Computed values

compound  space group  method  remark  calculated energy band gap [eV]
K2Nd(NO3)5·2H2O  Fdd2  DFT-HSE06  4f levels left out  5.60
ZrInCuTe2Se  #63  DFT-HSE06  -  0.13